Boltzmann equation in PET-MAD, on a structure that the potential relaxed and DFT didn't run on NaBaBi in Pnma, no. 62, temperature: 300 finished: coherence (tunnelling) conductivity normalised to total κL at 300 K (BTE, MLIP force constants) = 5.86 %, τ_4ph⁻¹/τ_tot⁻¹ for heat-carrying phonons at T = 300 K (machine-learned potential, Boltzmann equation) = 16.0 %, Λ at κ_cum/κL = 0.5 (MLP-based phonon BTE, 300 K) = 15.0 nm, lattice thermal conductivity along the a axis at 300 K from the Boltzmann transport equation with a machine learning interatomic potential = 1.39 W m⁻¹ K⁻¹, lattice contribution to the thermal conductivity along b at 300 K (Boltzmann transport, ML interatomic potential) = 1.41 W m⁻¹ K⁻¹, κph ∥ c (300 K, BTE, ML potential) = 0.99 W m⁻¹ K⁻¹
Boltzmann equation in PET-OMat, on a structure that the potential relaxed and DFT didn't run on NiPd4O5 in Ama2, no. 40, temperature: 300 finished: coherence (tunnelling) conductivity normalised to total κL at 300 K (BTE, MLIP force constants) = 1.54 %, τ_4ph⁻¹/τ_tot⁻¹ for heat-carrying phonons at T = 300 K (machine-learned potential, Boltzmann equation) = 10.4 %, Λ at κ_cum/κL = 0.5 (MLP-based phonon BTE, 300 K) = 133.8 nm, lattice thermal conductivity along the a axis at 300 K from the Boltzmann transport equation with a machine learning interatomic potential = 45.81 W m⁻¹ K⁻¹, lattice contribution to the thermal conductivity along b at 300 K (Boltzmann transport, ML interatomic potential) = 33.59 W m⁻¹ K⁻¹, κph ∥ c (300 K, BTE, ML potential) = 40.94 W m⁻¹ K⁻¹
Boltzmann equation in PET-MAD, on a structure that the potential relaxed and DFT didn't run on MgO in Fm-3m, temperature: 300 finished: coherence (tunnelling) conductivity normalised to total κL at 300 K (BTE, MLIP force constants) = 0.45 %, τ_4ph⁻¹/τ_tot⁻¹ for heat-carrying phonons at T = 300 K (machine-learned potential, Boltzmann equation) = 10.2 %, Λ at κ_cum/κL = 0.5 (MLP-based phonon BTE, 300 K) = 33.9 nm, lattice thermal conductivity along the a axis at 300 K from the Boltzmann transport equation with a machine learning interatomic potential = 54.26 W m⁻¹ K⁻¹, lattice contribution to the thermal conductivity along b at 300 K (Boltzmann transport, ML interatomic potential) = 54.26 W m⁻¹ K⁻¹, κph ∥ c (300 K, BTE, ML potential) = 54.26 W m⁻¹ K⁻¹ [experiment: thermal conductivity = 37.7 W/(m K) (298 K), thermal conductivity = 36 W/(m K) (approximate value)]
Boltzmann equation in PET-MAD, on a structure that the potential relaxed and DFT didn't run on CuAlSi2As4 in I-4, no. 82, temperature: 300 finished: coherence (tunnelling) conductivity normalised to total κL at 300 K (BTE, MLIP force constants) = 0.50 %, τ_4ph⁻¹/τ_tot⁻¹ for heat-carrying phonons at T = 300 K (machine-learned potential, Boltzmann equation) = 11.6 %, Λ at κ_cum/κL = 0.5 (MLP-based phonon BTE, 300 K) = 277.7 nm, lattice thermal conductivity along the a axis at 300 K from the Boltzmann transport equation with a machine learning interatomic potential = 23.59 W m⁻¹ K⁻¹, lattice contribution to the thermal conductivity along b at 300 K (Boltzmann transport, ML interatomic potential) = 23.59 W m⁻¹ K⁻¹, κph ∥ c (300 K, BTE, ML potential) = 21.07 W m⁻¹ K⁻¹
Boltzmann equation in PET-MAD, on a structure that the potential relaxed and DFT didn't run on MgHgTe2 in I-42d, no. 122, temperature: 300 finished: coherence (tunnelling) conductivity normalised to total κL at 300 K (BTE, MLIP force constants) = 6.00 %, τ_4ph⁻¹/τ_tot⁻¹ for heat-carrying phonons at T = 300 K (machine-learned potential, Boltzmann equation) = 29.0 %, Λ at κ_cum/κL = 0.5 (MLP-based phonon BTE, 300 K) = 55.6 nm, lattice thermal conductivity along the a axis at 300 K from the Boltzmann transport equation with a machine learning interatomic potential = 1.08 W m⁻¹ K⁻¹, lattice contribution to the thermal conductivity along b at 300 K (Boltzmann transport, ML interatomic potential) = 1.08 W m⁻¹ K⁻¹, κph ∥ c (300 K, BTE, ML potential) = 1.07 W m⁻¹ K⁻¹
Boltzmann equation in PET-OMat, on a structure that the potential relaxed and DFT didn't run on MgMnO2 in R-3m, no. 166, temperature: 300 finished: coherence (tunnelling) conductivity normalised to total κL at 300 K (BTE, MLIP force constants) = 3.00 %, τ_4ph⁻¹/τ_tot⁻¹ for heat-carrying phonons at T = 300 K (machine-learned potential, Boltzmann equation) = 9.0 %, Λ at κ_cum/κL = 0.5 (MLP-based phonon BTE, 300 K) = 21.9 nm, lattice thermal conductivity along the a axis at 300 K from the Boltzmann transport equation with a machine learning interatomic potential = 13.11 W m⁻¹ K⁻¹, lattice contribution to the thermal conductivity along b at 300 K (Boltzmann transport, ML interatomic potential) = 13.11 W m⁻¹ K⁻¹, κph ∥ c (300 K, BTE, ML potential) = 11.46 W m⁻¹ K⁻¹
Boltzmann equation in PET-MAD, on a structure that the potential relaxed and DFT didn't run on CdAu2O4 in I41/a, temperature: 300, grain: 50 finished: coherence (tunnelling) conductivity normalised to total κL at 300 K (BTE, MLIP force constants) = 3.99 %, τ_4ph⁻¹/τ_tot⁻¹ for heat-carrying phonons at T = 300 K (machine-learned potential, Boltzmann equation) = 12.3 %, Λ at κ_cum/κL = 0.5 (MLP-based phonon BTE, 300 K) = 28.6 nm, lattice thermal conductivity along the a axis at 300 K from the Boltzmann transport equation with a machine learning interatomic potential = 6.85 W m⁻¹ K⁻¹, lattice contribution to the thermal conductivity along b at 300 K (Boltzmann transport, ML interatomic potential) = 6.85 W m⁻¹ K⁻¹, κph ∥ c (300 K, BTE, ML potential) = 5.96 W m⁻¹ K⁻¹
Boltzmann equation in PET-MAD, on a structure that the potential relaxed and DFT didn't run on TlCuCd2Sb2S6 in I-42m, no. 121, temperature: 300 finished: coherence (tunnelling) conductivity normalised to total κL at 300 K (BTE, MLIP force constants) = 39.20 %, τ_4ph⁻¹/τ_tot⁻¹ for heat-carrying phonons at T = 300 K (machine-learned potential, Boltzmann equation) = 17.4 %, Λ at κ_cum/κL = 0.5 (MLP-based phonon BTE, 300 K) = 3.5 nm, lattice thermal conductivity along the a axis at 300 K from the Boltzmann transport equation with a machine learning interatomic potential = 0.45 W m⁻¹ K⁻¹, lattice contribution to the thermal conductivity along b at 300 K (Boltzmann transport, ML interatomic potential) = 0.45 W m⁻¹ K⁻¹, κph ∥ c (300 K, BTE, ML potential) = 0.41 W m⁻¹ K⁻¹